Computed values

Tc2CaSi2 (space group I4/mmm) | r2SCAN | crystal density 5.58 g cm⁻³ | energy of cohesion 5.28 eV atom⁻¹ | D(EF) 0.488 per eV per atom
InKCl2F2 (space group Cmcm) | r2SCAN | highest Γ-point phonon frequency without LO–TO splitting 478 cm-1 | dominant Raman peak position (120–400 cm⁻¹ window) 288 cm-1 | Raman efficiency of the most intense line between 120 and 400 cm⁻¹ 133.8 10⁻⁹ per cm and steradian | total Raman scattering efficiency in the 120–400 cm⁻¹ range (excluding LO modes) 172.7 10⁻⁹ per cm and steradian | Raman area ratio A_peak/A_total (strongest peak within 120–400 cm⁻¹ over full spectrum) 59 %
thiospinel nickel cobalt sulfide | PBE | modulus of rigidity (G) 53 GPa | elastic modulus 139 GPa
Ag3Sc (space group Pm-3m), spin polarisation off | r2SCAN | formation enthalpy -0.06 eV atom⁻¹
TiPtSb (space group F-43m) | r2SCAN+rVV10 | magnetization M 0.33 μB per atom
TaU3Sb5 (space group P63/mcm) | r2SCAN+rVV10 | cell volume per atom 25.2 Å^3/atom
ZrPH (space group P63/mmc) | PBE | crystal density 5.25 g cm⁻³ | energy relative to the most stable decomposition products 19 meV per atom | energy of cohesion 4.92 eV atom⁻¹ | D(EF) 0.02 per eV per atom
chalcopyrite CdGeAs2 (space group I-42d) | r2SCAN | crystal density 5.50 g cm⁻³ | energy relative to the most stable decomposition products -21 meV per atom | energy of cohesion 2.82 eV atom⁻¹ [expt.: density = 5.6 g/cm³ (chalcopyrite, pycnometric)]
InGaS2, sheet, two layers, turned 180°, S over Ga | PBE+D3(BJ) | interlayer binding energy of the bilayer 0.281 J m⁻²
rock-salt lead(II) selenide (space group Fm-3m), -1% axial strain in the [001] direction | PBEsol (remark: doubtful: the gap is so narrow that the bands may be crossed or inverted) | theoretical VBM–CBM gap 0.14 eV [expt.: unstrained PbSe (halite, Fm-3m): band gap = 0.27 eV]
Gd2CO (space group I41/amd) | r2SCAN | crystal density 8.93 g cm⁻³ | energy relative to the most stable decomposition products -19 meV per atom | energy of cohesion 6.44 eV atom⁻¹ | D(EF) 0.08 per eV per atom
BAsO3 (space group R3c) | r2SCAN | formation enthalpy -1.84 eV atom⁻¹